{"formula": "Fe3(PO4)2", "sg": "P21/c", "xc": "r2SCAN+U", "modulus of volume elasticity [GPa]": 75, "elastic shear modulus [GPa]": 25, "Young modulus [GPa]": 67}
{"formula": "Mn4Co3Al", "sg": "Im-3m", "xc": "DFT-r2SCAN", "modulus of volume elasticity [GPa]": 169, "elastic shear modulus [GPa]": 108, "Young modulus [GPa]": 267}
{"formula": "hexagonal COs₇Tc₂", "sg": "P-6m2, no. 187", "xc": "DFT-r2SCAN", "modulus of volume elasticity [GPa]": 412, "elastic shear modulus [GPa]": 255, "Young modulus [GPa]": 633}
{"formula": "cubic Fe₃RhTi₄", "sg": "Im-3m, no. 229", "xc": "DFT-r2SCAN", "modulus of volume elasticity [GPa]": 127, "elastic shear modulus [GPa]": 76, "Young modulus [GPa]": 190}
{"formula": "monoclinic Ca₂S₄SnSr", "sg": "P2/m, no. 10", "xc": "r2SCAN+rVV10", "modulus of volume elasticity [GPa]": 60, "elastic shear modulus [GPa]": 36, "Young modulus [GPa]": 91}